Ba2SnS3F2 (Pnma, orthorhombic) by r²SCAN shifted to the HSE06 gap => static index of refraction (electronic only) 2.07, electronic part of the relative permittivity (ε_el) 4.28, n at 589 nm 2.15, birefringence in the long-wavelength limit 0.121, birefringence value (Δn) at λ = 589 nm 0.140, Abbe no. 18
L12 FePt3 (Pm-3m) by DFT (r2SCAN) => bulk modulus B_0 250 GPa
Ba3PN (Pmc21) by r²SCAN + SOC => SOC-induced valence-band spin splitting 63 meV, SOC-induced conduction-band spin splitting 0.00 meV
La2PH2I (P-3m1, trigonal) by DFT (r2SCAN) => distance to the convex hull 2 meV atom⁻¹, atomisation energy per atom 4.22 eV atom⁻¹, volumetric mass density 5.60 g/cc, DFT+SOC formation energy -1.351 eV atom⁻¹
CaLa2PdO6 (P21/c, monoclinic), electrons by HSE06 + SOC => thermoelectric power at 900 K and a carrier density of 1e+18 cm⁻³ -824 μV/K, thermoelectric power at 900 K and a carrier density of 1e+19 cm⁻³ -626 μV/K, thermoelectric power at 900 K and a carrier density of 1e+20 cm⁻³ -428 μV/K, thermoelectric power at 900 K and a carrier density of 1e+21 cm⁻³ -232 μV/K
Na3RuCl7 (Cm, monoclinic) by r²SCAN+rVV10 => m_e* 6.00 m0
HfZr2 (I4/mmm, tetragonal) by vdW-DF2 => formation enthalpy 0.04 eV atom⁻¹
orthorhombic V2MoO8(010) grown on cubic GaAs(110) by r²SCAN+rVV10 with HSE06 band edges => hole barrier from V2MoO8 into GaAs -0.88 eV, electron barrier from GaAs into V2MoO8 -0.24 eV
LaPt4Cu (P-6m2, hexagonal) by DFT (r2SCAN) => average Bader volume of La 20.3 Å^3, average Bader volume of Pt 19.1 Å^3, average Bader volume of Cu 12.0 Å^3
VN(100)/monolayer α-In2Se3 (tetrahedral In down) contact by r²SCAN+rVV10 with HSE06 band edges (remark: this method failed a lab check: a barrier's change between two contacts, against spectra) => electron Schottky barrier 0.047 eV, hole Schottky barrier 1.49 eV
ScGaO3 (R-3, rhombohedral), electrons by r²SCAN + SOC => (PF/τ)_max (300 K) 40 ×10¹⁰ W/(m K² s), (PF/τ)_max (600 K) 54 ×10¹⁰ W/(m K² s), (PF/τ)_max (900 K) 60 ×10¹⁰ W/(m K² s)
olivine-type CaCoGeO4 by r²SCAN+U shifted to the HSE06 gap => n_a(589 nm) 1.79, index of refraction for b-polarized light (589 nm) 1.82, refractive index at 589 nm for light polarized along c 1.86
NiIrP (F-43m, cubic) by hybrid DFT (HSE06) => theoretical band-gap energy 0.00 eV
C16H8Br6IS12 (P-1) by r²SCAN+rVV10 => I 5p-band center vs. E_F (occupied states) -2.81 eV, 4p-projected electron count per Br site in the occupied bands 5.1, Br 4p-band center vs. E_F (occupied states) -3.73 eV
LaYCu10 (Pmmm) by DFT (r2SCAN) => ε_2^inter(3 eV) 10, ε_2^inter(5 eV) 6.7
Rb3PaNp2Te6 (C2/m, monoclinic) by r²SCAN+rVV10 => average Bader volume of Rb 29.7 Å^3, average Bader volume of Pa 24.7 Å^3, average Bader volume of Np 24.6 Å^3, average Bader volume of Te 49.6 Å^3